{"formula": "InCu4Sc", "sg": "F-43m", "case": "hole transport", "xc": "r²SCAN with spin–orbit coupling", "remark": "The undoped crystal's own electrons and holes change the coefficient by 10 μV/K or more up to 10²¹ per cm³ at 300 K, up to 10²¹ at 600 K and up to 10²¹ at 900 K, and the second set's often at heavier doping and lower temperature too. Those values hang on the overlap, and on giving electrons and holes the same relaxation time. r2SCAN can close a real gap. HSE06 gives these bands no gap", "absolute Seebeck coefficient S(T = 900 K) at doping level N = 1e+18 cm⁻³ [uV/K]": 20, "absolute Seebeck coefficient S(T = 900 K) at doping level N = 1e+19 cm⁻³ [uV/K]": 21, "absolute Seebeck coefficient S(T = 900 K) at doping level N = 1e+20 cm⁻³ [uV/K]": 34, "absolute Seebeck coefficient S(T = 900 K) at doping level N = 1e+21 cm⁻³ [uV/K]": 97}